compound, theory, remark, result
R-3m RbLaSe2(10-11) on P-4m2 InGaAs2(100) [zincblende (110)], r2SCAN+rVV10, -, separation work 0.43 J/m²; shortest nearest-neighbour distance across the interface 2.38 Å; interfacial dipole energy -1.47 eV
"Ca(111)/Ti3Al(0001) junction, coincidence cell 2", r2SCAN+rVV10, -, separation work 2.25 J/m²; shortest nearest-neighbour distance across the interface 3.00 Å; work function difference (Ca minus Ti3Al) -1.07 eV
Cmcm NbB(001) on Fm-3m Ni(111), r2SCAN+rVV10, -, separation work 4.46 J/m²; shortest nearest-neighbour distance across the interface 2.04 Å; work function difference (NbB minus Ni) -1.58 eV
Pt2Si3(0001)/SrZrN2(10-14) junction, r2SCAN+rVV10, this method failed a lab check: work of separation, separation work 2.16 J/m²
TiSi(110)/CaHCl(001) junction, r2SCAN+rVV10, this method failed a lab check: work of separation, separation work 0.38 J/m²
ZrS(001)/KYS2(10-14) junction, r2SCAN+rVV10, this method failed a lab check: work of separation, separation work 0.480 J/m²
Mo5Si3(110)/Cu3Al(100) junction, r2SCAN+rVV10, -, separation work 3.49 J/m²; shortest nearest-neighbour distance across the interface 2.37 Å; work function difference (Mo5Si3 minus Cu3Al) -0.47 eV
CuInTe2(110)/cubic GaN(110) junction, r2SCAN+rVV10, -, separation work 1.01 J/m²; shortest nearest-neighbour distance across the interface 1.99 Å; interfacial dipole energy 0.04 eV
VB(101) covered by Li(110), r2SCAN+rVV10, -, "ideal work of separation (W_sep) 2.36 J/m²; effective work of adhesion min(W_sep, 2γ_metal) 1.10 J/m²; contact angle (CA) 0 °; interface spacing 1.73 Å"
Na2S5(011)/InNbO4(110) junction, r2SCAN+rVV10, -, separation work 0.456 J/m²; shortest nearest-neighbour distance across the interface 2.34 Å; interfacial dipole energy -0.858 eV
V(100)/CrB(010) junction, r2SCAN+rVV10, -, separation work 7.41 J/m²; shortest nearest-neighbour distance across the interface 2.26 Å; work function difference (V minus CrB) -0.17 eV
α-W(100)/SrGeO3(10-1) junction, r2SCAN+rVV10, this method failed a lab check: work of separation, separation work 2.29 J/m²
TaN-terminated Ta2N(−12−11) covered by V(110), r2SCAN+rVV10, this method failed its lab check, "ideal work of separation (W_sep) 4.74 J/m²; effective work of adhesion min(W_sep, 2γ_metal) 4.74 J/m²; contact angle (CA) 52 °"
R3m MoS2(0001) on Fm-3m Mg2Sn(111), r2SCAN+rVV10, -, separation work 0.509 J/m²; shortest nearest-neighbour distance across the interface 2.67 Å; interfacial dipole energy 1.20 eV
tetragonal MoO2(101)/WC(11-20) junction, r2SCAN+rVV10, -, separation work 3.87 J/m²; shortest nearest-neighbour distance across the interface 1.94 Å
P-3m1 CaCd2Sb2(0001) on R-3m RbTbS2(0001), r2SCAN+rVV10, -, separation work 0.22 J/m²; shortest nearest-neighbour distance across the interface 3.62 Å; interfacial dipole energy 1.64 eV
HfN(100)/In(001) junction, r2SCAN+rVV10, -, separation work 1.31 J/m²; shortest nearest-neighbour distance across the interface 2.56 Å; work function difference (HfN minus In) -1.67 eV
SrTiO3(110)/AlInP2(100) [zincblende (110)] junction, r2SCAN+rVV10, -, separation work 1.74 J/m²; shortest nearest-neighbour distance across the interface 1.82 Å; interfacial dipole energy -2.13 eV
Ba2ZnSb2(010)/Si2CN4(100) junction, r2SCAN+rVV10, -, separation work 0.70 J/m²; shortest nearest-neighbour distance across the interface 2.68 Å; interfacial dipole energy -1.33 eV
Sb2Te3(0001)/hexagonal BN(0001) junction, r2SCAN+rVV10, -, separation work 0.280 J/m²; shortest nearest-neighbour distance across the interface 3.81 Å; interfacial dipole energy 0.266 eV
KO(111)/ZnPtF6(01-12) junction, r2SCAN+rVV10, -, separation work 1.08 J/m²; shortest nearest-neighbour distance across the interface 2.39 Å; interfacial dipole energy -4.69 eV
YSi(111)/YGe(111) junction, r2SCAN+rVV10, -, separation work 2.53 J/m²; shortest nearest-neighbour distance across the interface 2.58 Å; work function difference (YSi minus YGe) -0.0776 eV
Fm-3m Tl2PtCl6(110) on F-43m GaAs(110), r2SCAN+rVV10, -, separation work 0.452 J/m²; shortest nearest-neighbour distance across the interface 2.22 Å; interfacial dipole energy 0.826 eV
CuAu3(100)/BaSiO3(001) junction, r2SCAN+rVV10, this method failed a lab check: work of separation, separation work 0.816 J/m²
"NaBr(100)/As2S3(010) junction, coincidence cell 2", r2SCAN+rVV10, -, separation work 0.224 J/m²; shortest nearest-neighbour distance across the interface 3.06 Å; interfacial dipole energy -0.0107 eV
Pd(100)/cubic CdSe(100) junction, r2SCAN+rVV10, this method failed a lab check: work of separation, separation work 2.46 J/m²
I4/mcm W2B(101) on R-3m Sb2Te3(0001), r2SCAN+rVV10, this method failed a lab check: work of separation, separation work 2.06 J/m²
R-3m RbPrSe2(10-14) on F-43m BP(110), r2SCAN+rVV10, -, separation work 0.73 J/m²; shortest nearest-neighbour distance across the interface 2.18 Å; interfacial dipole energy -1.94 eV
Pm-3m Pd3Sn(100) on Pnma SrZrO3(010), r2SCAN+rVV10, this method failed a lab check: work of separation, separation work 1.69 J/m²
Sc3InN(110)/LaNi2(110) junction, r2SCAN+rVV10, -, separation work 2.52 J/m²; shortest nearest-neighbour distance across the interface 1.96 Å; work function difference (Sc3InN minus LaNi2) 0.145 eV
"K2Se3(100)/Si(110) junction, coincidence cell 3", r2SCAN+rVV10, -, separation work 1.28 J/m²; shortest nearest-neighbour distance across the interface 2.33 Å; interfacial dipole energy 0.379 eV
KLaO2(10-14)/SrS(100) junction, r2SCAN+rVV10, -, separation work 0.42 J/m²; shortest nearest-neighbour distance across the interface 2.52 Å; interfacial dipole energy -0.94 eV